Computed values

- melt-quenched amorphous 70.1SnO2–13.6Ga2O3–8.4Al2O3–7.8In2O3 (mol%): r2SCAN with HSE06's shift (remark: a learned potential made the glass) refractive index at 633 nm 2.004
- melt-quenched amorphous B39H33C28 (mass density 1.824 g cm⁻³): r2SCAN with HSE06's shift (remark: a learned potential made the glass; this method failed a lab check: refractive index) refractive index at 633 nm 2.474
- amorphous Si61N39 at 2.618 g/cm³: r2SCAN with HSE06's shift (remark: a learned potential made the glass; this method failed a lab check: refractive index) refractive index at 633 nm 3.200
- melt-quenched amorphous 48.9SnO2–42.4ZnO–8.7In2O3 (mol%): r2SCAN with HSE06's shift (remark: a learned potential made the glass) refractive index at 633 nm 2.081
- melt-quenched amorphous 78.4ZnO–18.6SnO2–3.1Ga2O3 (mol%): r2SCAN with HSE06's shift (remark: a learned potential made the glass) refractive index at 633 nm 2.066
- amorphous Zn55In16Sn15Si14 oxide: r2SCAN with HSE06's shift (remark: a learned potential made the glass) refractive index at 633 nm 1.946